DFT results

* NbOBr3 (P-421m): r²SCAN and r²SCAN+rVV10 static dielectric constant 7.8